{"compound": "monoclinic K₂AcLaTe₄", "space_group": "#10", "method": "DFT-PBEsol", "remark": "doubtful", "electron effective mass [mₑ]": 0.52}
{"compound": "orthorhombic RbHfTiN₃", "space_group": "#63", "method": "DFT-r2SCAN", "formation energy [eV atom⁻¹]": -1.4}
{"compound": "trigonal Hf₅S₃Se₅Te₂", "space_group": "#156", "system": "neutral S on the Se site (site 5 of 5), pure-element reservoirs, 45-atom supercell", "method": "rVV10", "ΔEf [eV]": -0.6}
{"compound": "orthorhombic BaRhGa₂", "space_group": "#59", "method": "DFT-r2SCAN", "400–700 nm absorption cross section per volume of a sphere in water in the small-particle limit [μm²/μm³]": 26, "700–1350 nm absorption cross section per volume of a sphere in water in the small-particle limit [μm²/μm³]": 6.1}